Calculated properties

[r2SCAN] RbBe2PH2 (space group Cmcm), 600 K: grain-interior phonon thermal conductivity parallel to a at 100 nm grain size = 0.77 W/m-K, lattice thermal conductivity along the b axis within a single 100 nm grain = 0.72 W/m-K, c-axis lattice thermal conductivity of a single 100 nm grain = 5.5 W/m-K
[r2SCAN] DyPS4 (space group I41/acd), 300 K: grain-interior phonon thermal conductivity parallel to a at 100 nm grain size = 0.97 W/m-K, lattice thermal conductivity along the b axis within a single 100 nm grain = 0.97 W/m-K, c-axis lattice thermal conductivity of a single 100 nm grain = 1.1 W/m-K
[r2SCAN+rVV10] SrCa8As6 (space group R-3), 300 K: grain-interior phonon thermal conductivity parallel to a at 100 nm grain size = 1.4 W/m-K, lattice thermal conductivity along the b axis within a single 100 nm grain = 1.4 W/m-K, c-axis lattice thermal conductivity of a single 100 nm grain = 1.8 W/m-K
[r2SCAN+rVV10] CsTbCdSe3 (space group Cmcm), at 300 K: grain-interior phonon thermal conductivity parallel to a at 100 nm grain size = 1.6 W/m-K, lattice thermal conductivity along the b axis within a single 100 nm grain = 0.48 W/m-K, c-axis lattice thermal conductivity of a single 100 nm grain = 1.1 W/m-K
[r2SCAN+rVV10] LiZnPSe4 (space group I-4), 600 K: grain-interior phonon thermal conductivity parallel to a at 100 nm grain size = 0.92 W/m-K, lattice thermal conductivity along the b axis within a single 100 nm grain = 0.92 W/m-K, c-axis lattice thermal conductivity of a single 100 nm grain = 1.1 W/m-K
[r2SCAN+rVV10] GeSbS (space group Pnna), at 300 K: grain-interior phonon thermal conductivity parallel to a at 100 nm grain size = 2.0 W/m-K, lattice thermal conductivity along the b axis within a single 100 nm grain = 1.9 W/m-K, c-axis lattice thermal conductivity of a single 100 nm grain = 0.32 W/m-K
[r2SCAN+rVV10] CuGaGeTe4 (space group I-4), at 600 K: grain-interior phonon thermal conductivity parallel to a at 100 nm grain size = 1.7 W/m-K, lattice thermal conductivity along the b axis within a single 100 nm grain = 1.7 W/m-K, c-axis lattice thermal conductivity of a single 100 nm grain = 1.5 W/m-K
[r2SCAN] MnRhTiS4 (space group Cm), at 300 K (remark: metallic, and in good metals electrons carry most of the heat; the lattice part leaves out scattering by electrons, so may be too high): grain-interior phonon thermal conductivity parallel to a at 100 nm grain size = 1.3 W/m-K, lattice thermal conductivity along the b axis within a single 100 nm grain = 2.5 W/m-K, c-axis lattice thermal conductivity of a single 100 nm grain = 1.6 W/m-K
[r2SCAN] AlAsTe (space group Pca21), at 600 K: grain-interior phonon thermal conductivity parallel to a at 100 nm grain size = 2.2 W/m-K, lattice thermal conductivity along the b axis within a single 100 nm grain = 1.7 W/m-K, c-axis lattice thermal conductivity of a single 100 nm grain = 2.3 W/m-K
[r2SCAN+rVV10] In3AsSe3 (space group Pmn21), 600 K: grain-interior phonon thermal conductivity parallel to a at 100 nm grain size = 1.4 W/m-K, lattice thermal conductivity along the b axis within a single 100 nm grain = 0.52 W/m-K, c-axis lattice thermal conductivity of a single 100 nm grain = 0.64 W/m-K
[r2SCAN] Sr3GaRhO6 (space group R-3c), 300 K: grain-interior phonon thermal conductivity parallel to a at 100 nm grain size = 2.2 W/m-K, lattice thermal conductivity along the b axis within a single 100 nm grain = 2.2 W/m-K, c-axis lattice thermal conductivity of a single 100 nm grain = 3.8 W/m-K